Computed values

formula; space group; functional; result
GeSiO4; Cmmm; GGA-PBEsol; unit cell volume (12 atoms) 103.5 Å³
ScNiSn; P-62m; r²SCAN+rVV10; "unit cell volume (Z = 3) 156.2 Å³; volume per atom 17.35 Å³"